Simulation summary

We ran r2SCAN on Ni₃Mg₅O₈ [#139] (remark: the magnetic order is undecided) and found that its net moment per formula unit is 2.00 μB.
We ran r2SCAN on Sc₃CaO₄ [#166] and found that its net moment per formula unit is 0.00 μB.
We ran r2SCAN+rVV10 on NbSc₂LaS₆ [#63] and found that its net moment per formula unit is 0.00 μB.
When FeHfSrBaPN₂H [#59] is calculated with r2SCAN, the net moment per formula unit is 0.00 μB.
We ran RPBE on CoPS₃ [#12] (remark: it relaxed far from the starting structure; in its own antiferromagnetic order) and found that its net moment per formula unit is 0.00 μB.
We ran HSE06 on La2NiCoO6 [P21/c] and found that its net moment per formula unit is 3.0 μB.
When Mn2Al2SiGe [Imma] is calculated with HSE06 (remark: another spin order may be lower), the net moment per formula unit is 6.86 μB.
We ran r2SCAN on MnCu4Sn [R3m] and found that its net moment per formula unit is 0.00 μB.
We ran PBE+U on Sn₂ZnNiO₆ [#146] and found that its net moment per formula unit is 0.00 μB.
When PbFe4As10O22 [P-1] is calculated with LDA (remark: not the ground state), the net moment per formula unit is 16.00 μB.
We ran r2SCAN on CuP₂S₆ [#15] and found that its net moment per formula unit is 0.00 μB.
We ran GAM on Mn₆NbTa₃Ti₂ [#107] (remark: doubtful; another spin order may be lower) and found that its net moment per formula unit is 1.51 μB.
We ran r2SCAN on NiCrSi₂ [#4] and found that its net moment per formula unit is 0.00 μB.
We ran SCAN on ZnMgO₂ [#65] and found that its net moment per formula unit is 0.00 μB.
We ran r2SCAN on IrAl [P213] and found that its net moment per formula unit is 0.00 μB.
When Bi₂FeY₆ [#189] is calculated with optB86b-vdW+U+SOC, the net moment per formula unit is 0.46 μB.
When CoSrS₂ [#63] is calculated with r2SCAN+rVV10, the net moment per formula unit is 0.00 μB.
When RuReTa₄ [#65] is calculated with r2SCAN, the net moment per formula unit is 0.00 μB.
When GdP₅ [#11] is calculated with PBEsol+SOC (remark: other calculations of this phase find no net moment), the net moment per formula unit is 6.94 μB.
We ran r2SCAN on Ga₈CuNa₇Si₁₆O₄₈ [#5] and found that its net moment per formula unit is 0.00 μB.
We ran r2SCAN on CrCuO₂ [#194] and found that its net moment per formula unit is 0.00 μB.
When Ni₂CoRuFe₃ [#38] is calculated with PBEsol (remark: another spin order may be lower), the net moment per formula unit is 11.05 μB.
We ran r2SCAN on Sc3Zr3Ni2 [Amm2] (remark: the magnetic order is undecided) and found that its net moment per formula unit is 0.00 μB.
When IrRhB₂ [#187] is calculated with PBE, the net moment per formula unit is 0.00 μB.